Simulation summary

PET-OMAD run on rutile HfO2 (space group P4_2/mnm), temperature: 300 finished: lattice contribution to the thermal conductivity at 300 K, maximum over all directions (Boltzmann transport, machine-learnt potential) = 25.76 W/(m·K), κ_L along the lowest-κ direction at 300 K (MLIP, BTE) = 17.11 W/(m·K), ratio of maximum to minimum directional lattice thermal conductivity at 300 K from the Boltzmann transport equation with a machine learning interatomic potential = 1.51, directionally averaged lattice thermal conductivity κ_L of the isotopically pure crystal at 300 K from the phonon BTE with an ML potential = 20.09 W/(m·K), MLIP-BTE average phonon linewidth normalized by frequency at 300 K = 1.7 %, cutoff MFP giving half of the total lattice thermal conductivity at 300 K by the BTE with a machine-learned force field = 31.4 nm